(001)-oriented ILaS surface (space group Pmmn, orthorhombic); r²SCAN+rVV10; VBM depth below vacuum 7.00 eV